{"formula": "rutile platinic oxide", "xc": "r2SCAN with spin–orbit coupling", "remark": "The undoped crystal's own electrons and holes change the coefficient by 10 μV/K or more up to 10²¹ per cm³ at 300 K, up to 10²¹ at 600 K and up to 10²¹ at 900 K, and the second set's often at heavier doping and lower temperature too. Those values, of which some even have their sign reversed, hang on the overlap, and on giving electrons and holes the same relaxation time. r2SCAN can close a real gap. HSE06 gives these bands a gap of 0.74 eV", "undoped Seebeck coefficient (300 K) [μV/K]": -30, "undoped Seebeck coefficient (600 K) [μV/K]": -45, "undoped Seebeck coefficient (900 K) [μV/K]": -56}